Computed values

Compound & Symmetry & Method & Result \\
\hline
GeSn$_{4}$C & Cm & HSE06 hybrid DFT & unit cell volume (Z = 2) 305.9 Å³ \\
CuRhSnS$_{4}$ & P4$_{1}$22 & r2SCAN meta-GGA & volume of the conventional unit cell (28 atoms) 522.5 Å³ \\
CaNiAl$_{2}$ & Cmcm & r2SCAN meta-GGA & conventional cell volume 297.9 Å³; number of atoms in the cell 16 \\
cubic LiNO3 (lithium nitrate) & P4_332, No. 212 & r2SCAN meta-GGA & cell volume 335.4 Å³; number of atoms in the cell 20; volume per atom 16.77 Å³ \\
Bi$_{2}$FeSbO$_{8}$ & Cmmm & r2SCAN+U & volume of the unit cell 316.1 Å³; number of atoms in the cell 24; volume per atom 13.17 Å³ \\
WC-type NbN & P$\bar{6}$m2 & r2SCAN+SOC & volume of the unit cell 21.72 Å³; number of formula units Z 1 \\
ScMoO$_{4}$ & P2/c & r2SCAN meta-GGA & unit cell volume 134.9 Å³; number of formula units Z 2 \\
CuFeS$_{2}$ & I$\bar{4}$2d & revTPSS & unit cell volume (Z = 4) 282.9 Å³ \\
Lu$_{5}$In & P4/mmm & optB88-vdW & volume of the unit cell 161.9 Å³; number of atoms in the cell 6; volume per atom 26.98 Å³ \\
GaAlSb2 & Pmn21 & r2SCAN meta-GGA & unit cell volume 233.2 Å³; number of atoms in the cell 8 \\
TmWO$_{3}$(PO$_{4}$) & P$\bar{1}$ & r2SCAN+rVV10 & unit cell volume (80 atoms) 986.4 Å³; volume per atom 12.33 Å³ \\
BiAsTe$_{3}$ & P2$_{1}$/m & r2SCAN+rVV10 & unit cell volume 328.4 Å³; number of atoms in the cell 10 \\
HfRu$_{2}$Se$_{6}$ & Pbca & r2SCAN+rVV10 & cell volume (36 atoms) 700.9 Å³ \\
Pd2Pt2Se & Cmcm & r2SCAN meta-GGA & cell volume 355.4 Å³; number of atoms in the cell 20 \\
HfNb$_{5}$ & Cmmm & r2SCAN meta-GGA & unit-cell volume 223.6 Å³; number of atoms in the cell 12; volume per atom 18.63 Å³ \\
LiTaTe$_{2}$ & P6$_{3}$/mmc & MS-B86bl & cell volume V 180.8 Å³; number of formula units Z 2; volume per atom 22.59 Å³ \\